Calculated properties

Calculations on CaTiN2 (space group Pmmn) with r2SCAN+rVV10 yield a cell volume V of 105.8 Å³, a number of formula units Z of 2 and a volume per atom of 13.23 Å³. With r²SCAN, we obtain for ordered Hg0.25Zn0.75Te (space group P3m1, #156) a cell volume V (8 atoms) of 241.9 Å³ and a volume per atom of 30.24 Å³. With PBE+D3, we obtain for YAP (yttrium orthoaluminate) a cell volume V of 204.6 Å³, a number of atoms in the cell of 20 and a volume per atom of 10.23 Å³. Calculations on PdLa2S5 (space group I4/mmm, #139) with r2SCAN+rVV10 yield a cell volume V (16 atoms) of 339.5 Å³ and a volume per atom of 21.22 Å³. Calculations on Ti3SnS8 (space group C2/m, #12) with HSE06+D3(BJ) yield a cell volume V of 456.8 Å³ and a number of formula units Z of 2. With r²SCAN, we obtain for GaTaMn2 (space group Fm-3m, #225) a cell volume V (Z = 4) of 232.8 Å³. With LDA, we obtain for WSnS2Se2 (space group P-6m2, #187) a cell volume V (6 atoms) of 120.0 Å³. With r2SCAN+rVV10, we obtain for Fe3MnPtNi7 (space group Pmmm) a cell volume V (Z = 1) of 138.4 Å³ and a volume per atom of 11.53 Å³. With r2SCAN+rVV10, we obtain for WYO3N (space group Cc, #9) a cell volume V (24 atoms) of 296.9 Å³ and a volume per atom of 12.37 Å³. Calculations on La2SbO5 (space group Immm, #71) with r2SCAN+rVV10 yield a cell volume V (16 atoms) of 251.8 Å³. Calculations on IrNiCo2 (space group P2/m, #10) with r²SCAN yield a cell volume V of 47.28 Å³ and a number of formula units Z of 1. Calculations on Hg6STe5 (space group P3m1, #156) with SCAN+rVV10 yield a cell volume V of 389.0 Å³ and a number of atoms in the cell of 12. With r2SCAN+rVV10, we obtain for Li2YAcTe4 (space group P2/m) a cell volume V of 248.6 Å³ and a number of atoms in the cell of 8. Calculations on ScYLi2S4 (space group P2/m, #10) with LDA yield a cell volume V of 142.9 Å³ and a number of atoms in the cell of 8. With HSEsol, we obtain for divanadium carbide (V2C) (space group P-3m1, #164) a cell volume V of 30.86 Å³, a number of formula units Z of 1 and a volume per atom of 10.29 Å³. With r²SCAN, we obtain for ordered HfGeSe0.25S0.75 (space group I4mm, #107) a cell volume V of 426.0 Å³ and a number of atoms in the cell of 24. Calculations on 1T-lithium vanadium disulfide with r²SCAN yield a cell volume V (4 atoms) of 63.04 Å³ and a volume per atom of 15.76 Å³. With GGA-PBE, we obtain for ordered Hf0.5Ti0.5O2 (space group P2/c, #13) a cell volume V (12 atoms) of 156.0 Å³. Calculations on Mo2W3Ta2 (space group R-3m, #166) with GGA-PBEsol yield a cell volume V (hexagonal axes) of 336.5 Å³ and a number of formula units Z of 3. Calculations on NiRh3Pd (space group Cm, #8) with SevenNet-l3i5 (machine-learned potential) yield a cell volume V (10 atoms) of 139.8 Å³. With r²SCAN, we obtain for barium thorate (BaThO3) (space group Cmcm, #63) a cell volume V (20 atoms) of 364.4 Å³ and a volume per atom of 18.22 Å³. Calculations on In2NaCl3 (space group Immm, #71) with r²SCAN yield a cell volume V (Z = 2) of 342.8 Å³. With r2SCAN+rVV10, we obtain for Pa2Cs3S7 (space group Cmmm, #65) a cell volume V of 738.7 Å³ and a number of formula units Z of 2. Calculations on Sn2NiCo2 (space group R3m, #160) with optPBE-vdW yield a cell volume V (hexagonal axes, Z = 3) of 225.8 Å³. With GGA-PBEsol, we obtain for Sr5N2Se2 (space group C2/m, #12) a cell volume V (Z = 2) of 463.4 Å³. With r²SCAN, we obtain for Cu3YSr2O7 (space group Pmmm, #47) a cell volume V (Z = 1) of 161.5 Å³. Calculations on IrRu5MoW (space group Amm2, #38) with HISS yield a cell volume V of 218.7 Å³ and a number of formula units Z of 2. With GGA-PBEsol, we obtain for Zn2AgMg (space group P4/mmm, #123) a cell volume V of 63.63 Å³, a number of atoms in the cell of 4 and a volume per atom of 15.91 Å³. With r²SCAN, we obtain for Zn3CdSe2Te2 (space group Pm, #6) a cell volume V of 215.6 Å³, a number of formula units Z of 1 and a volume per atom of 26.95 Å³. With SevenNet-l3i5 (machine-learned potential), we obtain for Mg2Hg2S3Se (space group P3m1, #156) a cell volume V of 208.6 Å³ and a number of formula units Z of 1. With GGA-PBEsol, we obtain for ordered Y3GeTe1.5Se0.5 (space group C2, #5) a cell volume V of 628.7 Å³ and a number of atoms in the cell of 24. Calculations on AuPd3Fe2 (space group P4/mmm, #123) with r²SCAN yield a cell volume V of 87.36 Å³ and a number of formula units Z of 1.